Calculations on orthorhombic La$_{4}$In$_{5}$S$_{13}$ (Pbam) with r2SCAN yield a d$_{NN}$(In–S) of 2.46 angstrom and a d$_{NN}$(La–S) of 2.92 angstrom.
With r2SCAN, we obtain for triclinic Mg$_{4}$Pd$_{7}$Au (P$\bar{1}$) a d$_{NN}$(Mg–Pd) of 2.68 angstrom and a d$_{NN}$(Mg–Au) of 2.73 angstrom.
Calculations on Mo6RuGa (Pm-3) with r2SCAN yield a d$_{NN}$(Mo–Mo) of 2.46 angstrom, a d$_{NN}$(Mo–Ga) of 2.77 angstrom and a d$_{NN}$(Mo–Ru) of 2.77 angstrom.
Calculations on Co3 Dy1 Ga2 (P6/mmm) with r2SCAN yield a d$_{NN}$(Co–Co) of 2.40 angstrom, a d$_{NN}$(Co–Ga) of 2.45 angstrom and a d$_{NN}$(Dy–Co) of 2.81 angstrom.
With r2SCAN, we obtain for orthorhombic Sr$_{2}$LaAg$_{3}$ (Cmmm) a d$_{NN}$(La–Ag) of 3.19 angstrom and a d$_{NN}$(Sr–Ag) of 3.31 angstrom.
With r2SCAN, we obtain for tetragonal La$_{2}$Ir$_{4}$GaGe$_{3}$ (P$\bar{4}$m2) a d$_{NN}$(Ir–Ge) of 2.47 angstrom, a d$_{NN}$(Ir–Ga) of 2.52 angstrom and a d$_{NN}$(La–Ir) of 3.24 angstrom.
Calculations on hexagonal TaRu$_{7}$ (P$\bar{6}$m2) with r2SCAN yield a d$_{NN}$(Ru–Ru) of 2.65 angstrom and a d$_{NN}$(Ta–Ru) of 2.71 angstrom.
Calculations on monoclinic SrCuSbSe$_{3}$ (P2$_{1}$/m) with r2SCAN+rVV10 yield a d$_{NN}$(Cu–Se) of 2.46 angstrom, a d$_{NN}$(Sb–Se) of 2.84 angstrom and a d$_{NN}$(Sr–Se) of 3.12 angstrom.
With r2SCAN+U, we obtain for orthorhombic KPuO$_{3}$Cl (Cmcm) a d$_{NN}$(Pu–O) of 1.78 angstrom, a d$_{NN}$(K–O) of 2.79 angstrom and a d$_{NN}$(Cl–O) of 2.95 angstrom.
With r2SCAN, we obtain for trigonal Nb$_{10}$Sn$_{7}$ (P$\bar{3}$1m) a d$_{NN}$(Nb–Sn) of 2.72 angstrom and a d$_{NN}$(Nb–Nb) of 2.82 angstrom.
Calculations on orthorhombic Ca$_{2}$MgP$_{2}$ (Cmc2$_{1}$) with r2SCAN yield a d$_{NN}$(Mg–P) of 2.52 angstrom and a d$_{NN}$(Ca–P) of 2.85 angstrom.
With r2SCAN, we obtain for Fe5CoIr6 (C2/m) a d$_{NN}$(Fe–Ir) of 2.60 angstrom and a d$_{NN}$(Co–Ir) of 2.61 angstrom.